monoclinic As$_{5}$La$_{6}$Te (space group C2/m), (131) surface, As5La6Te termination above La
functional: r2SCAN+rVV10
directionally averaged tensile surface stress: 1.1 N/m

CaZrN2 (space group R-3m), at 4.5 GPa
functional: HSE06
computed electronic band gap: 1.38 eV

orthorhombic AuGeNa (space group Imm2)
functional: r2SCAN
germanium electric field gradient (V$_{zz}$): -2.48 ×10²¹ V/m²
η of the EFG at Ge: 0.29
unsigned quadrupole coupling constant (QCC) of Ge: 11.8 MHz
max. NQR freq. (Ge): 1.95 MHz

rhombohedral MgSe$_{2}$Zn (space group R3m)
functional: r2SCAN+rVV10
vibrational contribution to the free energy at 50 K: 32 meV atom⁻¹
vibrational contribution to the free energy at 100 K: 27 meV atom⁻¹
vibrational contribution to the free energy at 200 K: 7 meV atom⁻¹
vibrational contribution to the free energy at 298 K: -23 meV atom⁻¹
vibrational contribution to the free energy at 600 K: -159 meV atom⁻¹
vibrational contribution to the free energy at 1000 K: -399 meV atom⁻¹